* NbFe₆Ga₃Al₂ [P2/m, no. 10]: r2SCAN bulk elastic modulus 133 GPa
* Ru4PdGa5 [P4/mmm]: r2SCAN (remark: metallic, and in good metals electrons carry most of the heat) K/G 2.30, longitudinal acoustic velocity 5.62 km s⁻¹, speed of sound (transverse waves) 2.95 km s⁻¹, average sound speed v_avg 3.30 km s⁻¹, ΘD 411 K, theoretical minimum κL 1.1 W/m·K
* Ba₈RhAg₆ [R3̄, no. 148]: r2SCAN E_form -0.2 eV atom⁻¹
* Ti2VSi2 [P4/mbm], (100) surface, 6.4 Å film: PBEsol+SOC work function 4.1 eV
* MgGeP₂ [I4̄2d, no. 122], Al_Mg, at the allowed chemical potentials that minimize its formation energy: r2SCAN with HSE06 band edges (remark: further charges may be stable) defect formation enthalpy with the Fermi energy at midgap 0.44 eV
* Y₃InO [P6₃/mmc, no. 194]: r2SCAN Y 4d PDOS at EF (states/eV/Y atom) 0.69, In 5s PDOS at EF (states/eV/In atom) 0.020, In 5p PDOS at EF (states/eV/In atom) 0.13, O 2p PDOS at EF (states/eV/O atom) 0.059
* FePaAsO₅ [C2/c, no. 15]: r2SCAN+U 4s-projected electron count per As site in the occupied bands 1.4, occupied As 4s band centre relative to the VBM -7.41 eV, 4p-projected electron count per As site in the occupied bands 1.6, occupied As 4p band centre relative to the VBM -4.78 eV, 2p-projected electron count per O site in the occupied bands 4.8, occupied O 2p band centre relative to the VBM -3.42 eV
* Ba₅Ga₂Al₃Pb [P6̄m2, no. 187]: r2SCAN 5p-projected electron count per Ba site in the occupied bands 6.0, occupied Ba 5p band center relative to the Fermi level -14.05 eV, 4s-projected electron count per Ga site in the occupied bands 1.4, occupied Ga 4s band center relative to the Fermi level -5.61 eV, 4p-projected electron count per Ga site in the occupied bands 2.8, occupied Ga 4p band center relative to the Fermi level -1.75 eV
* RuRh₂Al₄ [Cmmm, no. 65]: r2SCAN computed band gap 0.0 eV
* Rb₃Nb₂AsSe₁₁ [Cc, no. 9]: r2SCAN+rVV10 mh* along [101̄] 2.2 m0, hole eff. mass (b direction) 23 m0, mh* at 23° from [101] 26 m0
* TiRuO₃ [R3̄, no. 148], neutral Bᵢ, calculated in a cell of 40 atoms: TASK net spin magnetic moment per cell 1 μ_B, largest local spin magnetic moment μ_spin 0.611 μ_B
* CuScSeS [C2/m]: r2SCAN first moment of the normalized copper partial phonon density of states 118 1/cm, first moment of the normalized scandium partial phonon density of states 200 1/cm, first moment of the normalized selenium partial phonon density of states 153 1/cm, first moment of the normalized sulfur partial phonon density of states 257 1/cm
* CuTi₃Sn₂(PO₄)₆ [P1, no. 1]: r2SCAN+U elastic constant C44 19.5 GPa, elastic constant C55 40.2 GPa, elastic constant C66 45.7 GPa, elastic constant C14 -0.8 GPa, elastic constant C15 2.5 GPa, elastic constant C16 -1.5 GPa
* SrLaAgSe₃ [Cmcm, no. 63]: PBEsol V/N 26 Å3/atom
* LaMg₃(100) on Ta₃N₅(110): r2SCAN+rVV10 shortest interatomic distance across the interface 2.13 Å, interface dipole (ID) -1.07 eV
* BiCo₂BP₂O₁₀ [P2₁/m, no. 11]: r2SCAN+U ρ 5.31 g/cm3, decomposition energy (negative if stable) -7 meV per atom; vs experimental value: BiCo2BP2O10 (phase not stated): density = 5.319 g/cm³ (single crystal, calculated from X-ray cell)
* BeAsH [Pmc21]: r2SCAN average Be Bader charge 1.61 e, average As Bader charge -0.75 e, average H Bader charge -0.86 e
* PdCuAl₂ [Fm3̄m, no. 225]: r2SCAN+rVV10 electronic DOS in a window of about ±0.4 eV centered on the Fermi energy 0.190 states/eV per atom
* Ag5AuF2 [I4/mmm]: r2SCAN elastic constant C11 120 GPa, elastic constant C12 111 GPa, elastic constant C13 92.8 GPa, elastic constant C33 147 GPa, elastic constant C44 4.3 GPa, elastic constant C66 47.3 GPa
* Cs₂SnAs₂ [Ibam, no. 72]: HSE06 optical dielectric constant 5.69, refraction index 2.38, birefringence magnitude 0.536, normal-incidence reflectance below the band gap 0.167, electronic polarisability 28.6 Å³ per formula unit
* Mg₆RuO₈ [Fm3̄m, no. 225]: r2SCAN G 100 GPa, modulus of elasticity 244 GPa, Poisson's ratio ν 0.22, ρ 4.13 g/cm3, bulk modulus −V(∂P/∂V) 145 GPa, universal anisotropy index (5G_V/GR + KV/KR − 6) 0.04
* SrSn₅Br₁₂ [C2/m, no. 12]: r2SCAN+rVV10 principal component of the electric field gradient at the strontium site 1.88 ×10²¹ V/m², η of the EFG at Sr 0.01, absolute value of the nuclear quadrupole coupling constant of strontium 13.8 MHz, highest Sr NQR frequency 2.31 MHz
* Sc₃AuIn₂ [P4/mmm, no. 123]: r2SCAN magnetic moment 0.0 μB/atom
* Cu₂BeSiSe₄ [I4̄2m, no. 121], Hᵢ, at the allowed chemical potentials that minimize its formation energy: r2SCAN with HSE06 band edges defect formation enthalpy with the Fermi energy at midgap 1.62 eV